Calculated properties

Calculations on Ta6Nb5 [C2/m] with DFT (r2SCAN) yield an unscreened plasma frequency of 6.67 eV, an rms Fermi velocity ⟨v_F²⟩^(1/2) of 4.92 ×10⁵ m/s, an electrical resistivity times electron MFP of 5.98 ×10⁻¹⁶ Ω m², a minimum plasma frequency of 6.50 eV, an ωp,max of 6.94 eV and a ρ0λ along the best axis of 5.59 ×10⁻¹⁶ Ω m².

Calculations on linnaeite (cobalt(II,III) sulfide) with DFT (PBE) (remark: in its own antiferromagnetic order) yield a net magnetization of 0.00 μ_B/atom.